Simulation summary

According to HSE06 hybrid DFT, a disordered solid solution of GaPAs (As content 63.6%) (space group F-43m, no. 216) has a bandgap Eg (VBM → CB at L) of 1.98 eV, a conduction band edge near k = (0.85, 0, 0) relative to the VBM of 2.07 eV and a conduction band edge near k = (0.35, 0.35, 0.35) relative to the VBM of 2.17 eV.
At the PET-OMat-S (machine-learned potential) level, Sc7InN8 (space group Cmmm) shows an enthalpy of formation of -1.68 eV atom⁻¹.
According to r2SCAN+rVV10, K5InBr6 (space group C2/m, no. 12) has a valence-band separation Ev1 − Ev2 of 1.42 eV.
According to r2SCAN meta-GGA, Y4Ni2Zn5 (space group P2/m, no. 10) has a lightness in the CIE L*a*b* color space of 82, a CIE a* of -1, a b* value of 10 and a C* (CIELAB color) of 10.
According to r2SCAN meta-GGA, SrAg5Al7 (space group Imm2, no. 44) has a real part of the dielectric constant at a wavelength of 633 nm of -8.5 and an ε2 at 633 nm of 32.
At the r2SCAN+rVV10 level, amorphous Ge28Te17Se55 (at.%) (remark: a learned potential made the glass) shows a ρ of 4.451 g/cm³, a Young modulus of 16.155 GPa, an average coordination number of 2.563, a mean bond length ⟨d⟩ of 2.439 Å and a formation energy relative to the pure elements of -0.128 eV atom⁻¹.
According to r2SCAN+U, Fe5O4F8 (space group Cmmm) has a Curie–Weiss temperature of -521 K.
At the r2SCAN+rVV10 level, Sr3PdBi3 (space group C2/m, no. 12) shows a density of states at the Fermi level with spin-orbit coupling of 0.46 per eV per atom.
At the PBEsol+DMFT level, a substitutional Cr impurity at the Co site in L21 MnCo2Ge (substitution level 1/16) shows a largest long-lived d-shell local moment in the paramagnetic state of 3.378 μB and a maximum instantaneous local moment of a d shell of 3.562 μB.
According to DFT-LDA, C26H18Se2 (space group P-1) (remark: doubtful) has an effective mass of electrons of 8.96 m_e.
At the HSE06 + SOC level, CuGa3As2Se2 (space group P-4m2, no. 115) shows a thermopower S (undoped, a direction, 600 K) of -540 μV K⁻¹, a thermopower S (undoped, a direction, 900 K) of -361 μV K⁻¹, an intrinsic Seebeck coefficient along the c axis at 600 K of -612 μV K⁻¹ and an intrinsic Seebeck coefficient along the c axis at 900 K of -436 μV K⁻¹.
At the DFT (PBEsol) level, Zr5NbB5 (space group C2/m, no. 12) shows a DOS near EF (about ±0.4 eV) of 0.514 states/eV per atom.
At the r2SCAN meta-GGA level, Ca2MoO5 (space group C2, no. 5) shows an elastic stiffness C44 of 15.7 GPa, an elastic stiffness C55 of 48.7 GPa, an elastic stiffness C66 of 36.6 GPa, an elastic stiffness C15 of -18.6 GPa, an elastic stiffness C25 of 8.6 GPa and an elastic stiffness C35 of -11.4 GPa.
According to r2SCAN meta-GGA, a complex of a substitutional Al impurity at the Zn site and a substitutional N impurity at the Se site in zinc monoselenide has a pair binding energy (Al_Zn^• + N_Se′ → (Al_Zn-N_Se)^×, energy cost of separating the pair) of 0.98 eV.
Experimentally, Nb2SnC (P63/mmc) has a bulk modulus of 180 GPa (MAX phase). At the HSE06+D3 level, niobium tin carbide MAX phase (space group P6_3/mmc, no. 194) shows a B0 of 205 GPa.
At the r2SCAN meta-GGA level, CoAg6Al2 (space group I4/mmm, no. 139) shows an enthalpy of formation of -0.14 eV atom⁻¹.